Simulation summary

With r2SCAN, we obtain for TiSnSe2 (P-6m2) a total spin moment of 0.71 μB per formula unit.